formula	symmetry	case	functional	remark	result
monoclinic SrMg3TiN4	Cm	-	r2SCAN	signs depend on the cell's orientation	piezoelectric strain coefficient (d31) -2.3 pC/N; piezoelectric strain coefficient (d32) 1.7 pC/N; piezoelectric strain coefficient (d33) 2.5 pC/N; piezoelectric strain coefficient (d35) 3.0 pC/N
C14H20N6NiS4	P-1	-	r²SCAN+rVV10	-	computed band gap 1.23 eV
tetragonal Sr2MnTiO6	P4/mmm	at a temperature of 600 K	r²SCAN+U	-	median free path (heat carriers) 1.7 nm; median speed (heat carriers) 4.1 km/s; median lifetime (heat carriers) 0.41 ps
rhombohedral Gd2AgAl3	R-3m	-	r2SCAN	-	plasma frequency 3.30 eV; rms Fermi velocity 4.16 ×10⁵ m/s; resistivity times mean free path 20.3 ×10⁻¹⁶ Ω m²; lowest plasma frequency 2.86 eV; highest plasma frequency 3.49 eV; resistivity times mean free path along best axis 18.6 ×10⁻¹⁶ Ω m²